{"compound": "rhombohedral Cd₃GeBr₈", "space_group": "R3̄m, No. 166", "method": "r²SCAN", "r2SCAN E_g w/o SOC [eV]": 2.66}
{"compound": "rhombohedral HfNF", "space_group": "R3̄m, No. 166", "method": "r²SCAN", "r2SCAN E_g w/o SOC [eV]": 2.85}
{"compound": "Na2BaThTe4", "space_group": "P2/m", "method": "r²SCAN", "r2SCAN E_g w/o SOC [eV]": 1.63}
{"compound": "triclinic C₂₂H₃₀Cl₄N₈Pd", "space_group": "P1̄, No. 2", "method": "r²SCAN", "r2SCAN E_g w/o SOC [eV]": 2.29}
{"compound": "tetragonal Sr₃Sc₂O₅Cl₂", "space_group": "I4/mmm, No. 139", "method": "r²SCAN", "r2SCAN E_g w/o SOC [eV]": 4.60}
{"compound": "monoclinic CsHfSe₂F", "space_group": "P2₁/m, No. 11", "method": "r²SCAN", "r2SCAN E_g w/o SOC [eV]": 1.79}
{"compound": "monoclinic Rb₃PaSn₂S₆", "space_group": "C2/m, No. 12", "method": "r²SCAN", "r2SCAN E_g w/o SOC [eV]": 1.30}
{"compound": "trigonal KMgRhCl₆", "space_group": "P312, No. 149", "method": "r²SCAN", "r2SCAN E_g w/o SOC [eV]": 2.23}